First-principles data

Mo3V2Ta3 (space group Immm) was studied in r²SCAN, where its elastic tensor component C44 equals 104 GPa, its elastic tensor component C55 equals 74.3 GPa and its elastic tensor component C66 equals 61.2 GPa.
Al6Ca2Sr (space group P6/mmm) was studied in r²SCAN, where its elastic tensor component C11 equals 134 GPa, its elastic tensor component C12 equals 24.4 GPa, its elastic tensor component C13 equals 30.7 GPa, its elastic tensor component C33 equals 31.0 GPa and its elastic tensor component C44 equals 43.2 GPa.